First-principles data

At the r²SCAN+rVV10 level, LiTlPb<sub>2</sub>Cl<sub>6</sub> (lithium thallium lead chloride) (space group R3) shows an electrons per atom (filled shells, Tl 6s) of 2.0, a band centre from the valence band top (filled shells, Tl 6s) of -3.16 eV, an electrons per atom (filled shells, Tl 6p) of 0.7, an electrons per atom (filled shells, Pb 6s) of 2.0, a band centre from the valence band top (filled shells, Pb 6s) of -6.18 eV and an electrons per atom (filled shells, Pb 6p) of 1.2.
At the r²SCAN+rVV10 level, Na<sub>3</sub>Fe<sub>5</sub>O<sub>9</sub> (sodium iron oxide) (space group C2/c) shows a largest atomic moment of 3.81 μB, a magnetisation of 0.00 T and a lead of parallel spins over the best other order of -374 meV per magnetic atom.
According to B3LYP, Cu8MnAl7O16 (space group C2/m) has a density of 5.03 g/cm³ and an energy above competing phases of 14 meV/atom.
At the r²SCAN+rVV10 level, BaN (barium nitride) (space group C2/m) shows a states at the Fermi level per eV per atom of its element (Ba 5d) of 0.37 and a states at the Fermi level per eV per atom of its element (N 2p) of 0.66.
According to GLLB-SC, Ge5Si (space group P3m1) (+1.6% uniaxial strain along [0001]) has a calculated smallest direct gap of 0.498 eV.
According to r²SCAN, Tl3MnO6 (space group R-3) has a net spin moment (with spin-orbit coupling) of 0.80 μB per formula unit.
According to r²SCAN, Hf3Cu4Ge4 (space group Immm) has an electrons per atom (filled shells, Ge 4p) of 3.3 and a band centre from the Fermi level (filled shells, Ge 4p) of -4.25 eV.
At the r²SCAN level, Sr<sub>3</sub>TaO<sub>6</sub> (strontium tantalum oxide) (space group C2/m) shows a net spin moment (with spin-orbit coupling) of 1.00 μB per formula unit.
At the r²SCAN with HSE06 band edges level, a C<sub>N</sub> center in hafnium(IV) nitride (space group C2/m) (4i position, fractional coordinates 0.38, 0, 0.11) shows a unpaired electrons (charge +3) of 0.00, a unpaired electrons (charge +1) of 0.00, a unpaired electrons (charge 0) of 1 and a unpaired electrons (charge -1) of 0.00.
At the r²SCAN level, Fr<sub>2</sub>LiGaF<sub>6</sub> (francium lithium gallium fluoride) (space group P-3m1) shows a distance to the next valence band of 0.00 eV.
According to r²SCAN+rVV10, Cmcm CaAg(010) on 6H SiC(10-10) (remark: this method failed a lab check: work of separation) has a work of separation of 2.62 J/m².
According to r²SCAN, Li<sub>5</sub>Mg<sub>2</sub>Ag<sub>5</sub> intermetallic (space group C2/m) has an interband ε2 (0.5 eV) of 126, an interband ε2 (0.75 eV) of 50, an interband ε2 (1 eV) of 26, an interband ε2 (1.25 eV) of 16, an interband ε2 (1.5 eV) of 9.7 and an interband ε2 (2 eV) of 4.5.
According to r²SCAN + spin-orbit coupling, Zn<sub>3</sub>MnS<sub>4</sub> (zinc manganese sulfide) (space group P-43m) has a magnetic anisotropy constant of 0.032 MJ/m³ and a magnetic anisotropy energy of 0.032 meV per magnetic atom.
At the r²SCAN+U level, Th2S3-type titanium(III) oxide (remark: without LO-TO splitting) shows a top optical phonon of 687 cm⁻¹. When Ti2O3 (R-3c) is measured, the highest zone-centre phonon is 567 cm⁻¹ (298 K, Eg mode, Raman).
According to r²SCAN, Ga<sub>4</sub>Si<sub>3</sub>O<sub>12</sub> (space group I-42d) has a density of 4.81 g/cm³, an energy above competing phases of 51 meV/atom and a cohesive energy of 5.61 eV/atom.
At the r²SCAN level, Sc3As (space group I-4) shows a mean Bader charge (Sc) of 0.77 e and a mean Bader charge (As) of -2.30 e.
According to GGA-PBEsol, IrBiTe (iridium bismuth telluride) (space group Pmn2<sub>1</sub>) has a volume of 24 Å³ per atom.
According to MS-B86bl, RhNi<sub>2</sub>Mg<sub>3</sub> intermetallic (space group P4/mmm) has a density of states within about 0.2 eV of the Fermi level of 0.405 states/eV per atom.
At the r²SCAN+rVV10 level, CsNaB2Cl8 (space group P-3) shows a distance to the next valence band of 0.00 eV.
According to r²SCAN, Ba2Pd3AuGa4 (space group P-4m2) has a permittivity at 633 nm (ε1) of -12 and a permittivity at 633 nm (ε2) of 13.
At the r²SCAN level, BaBi2Al2O7 (space group R32) shows a bulk over shear modulus of 2.72, a longitudinal sound speed of 3.88 km/s, a transverse sound speed of 1.93 km/s, a mean sound speed of 2.16 km/s, a Debye temperature of 247 K and a minimum lattice thermal conductivity of 0.63 W/(m K).
According to r²SCAN + spin-orbit coupling, holes in CsMnO4 (space group Pnma) (remark: The holes are so heavy that they may hop rather than move in bands, which the calculation assumes) has a highest power factor over relaxation time (300 K) of 8.0 ×10¹⁰ W/(m K² s) and a highest power factor over relaxation time (600 K) of 8.8 ×10¹⁰ W/(m K² s).
According to r²SCAN, TaV<sub>3</sub>Ga<sub>2</sub> intermetallic (space group C2/m) has a calculated band gap of 0.0 eV.
At the r²SCAN level, Ba6PtTi5O18 (space group P3m1) (remark: without LO-TO splitting) shows a top optical phonon of 789 cm⁻¹.
At the HSE level, MnFe<sub>3</sub>CoPd<sub>2</sub>Ni (space group C2/m) shows a net moment of 2.1 μB per atom.
At the r²SCAN with HSE06 band edges level, interstitial Sb in Y3Au3Sb4 (space group I-43d) (in the growth that favours it most) (remark: further charges may be stable) shows a formation energy with Fermi level in mid gap of 2.71 eV.
According to GGA-PBEsol, Li<sub>2</sub>Ta<sub>2</sub>SeS<sub>3</sub> (space group P3m1) (-1.5% uniaxial strain parallel to [1-100]) has a lowest optical phonon at the zone centre (negative if imaginary) of 44.93 cm⁻¹, a mean electronic relative permittivity of 11.78 and a long-wavelength refractive index (mean over directions) of 3.432.
At the r²SCAN+rVV10 with HSE06 band edges level, the iridium(110)/SrNiF<sub>6</sub>(11-20) contact (remark: this method failed a lab check: a barrier's change between two metals on one substrate) shows an electron barrier of 0.526 eV and a hole barrier of 3.31 eV.
At the r²SCAN level, Li3MgAu2 (space group P-3m1) shows a bulk modulus of 51 GPa.
At the r²SCAN + spin-orbit coupling level, Ba<sub>2</sub>CaIn<sub>2</sub>O<sub>6</sub> (barium calcium indium oxide) (space group I4/mmm) shows a undoped Seebeck coefficient (900 K) of -420 μV/K.
According to PET-OMat-S (machine-learned potential), InGa<sub>2</sub>Al<sub>2</sub>As<sub>5</sub> (indium gallium aluminum arsenide) (space group R3m) has an energy of formation of -0.4 eV per atom.
According to r²SCAN, BaIn<sub>2</sub>O<sub>4</sub> (barium indium oxide) (space group Pnma) has a vibrational free energy (50 K) of 52 meV/atom, a vibrational free energy (100 K) of 50 meV/atom, a vibrational free energy (200 K) of 39 meV/atom, a vibrational free energy (298 K) of 18 meV/atom, a vibrational free energy (600 K) of -82 meV/atom and a vibrational free energy (1000 K) of -273 meV/atom.